DFT results

## SnGe2SSe5 [Cm]
HSE06+D3 results
cell volume per atom: 24.0 Å3/atom

## orthorhombic Cu₂PtNiSr₄P₄ [Imm2, No. 44], under biaxial strain of -1% in the (001) plane
r²SCAN results
cell volume per atom: 20.5 Å3/atom